First-principles data

TiCu₄Te₄ (space group I4̄2m, tetragonal)
functional: r2SCAN+SOC
remark: The undoped crystal's own electrons and holes change the coefficient by 10 μV/K or more up to 10¹⁹ per cm³ at 900 K, and the second set's often at heavier doping and lower temperature too. Those values hang on the gap, and on giving electrons and holes the same relaxation time. r2SCAN usually makes a gap too narrow. HSE06 gives these bands a gap of 1.47 eV
undoped Seebeck coefficient with scattering by density of states (600 K): -70 μV/K
undoped Seebeck coefficient with scattering by density of states (900 K): 5 μV/K

pyrostilpnite (Ag₃SbS₃)
functional: r2SCAN+SOC
undoped Seebeck coefficient with scattering by density of states (900 K): -746 μV/K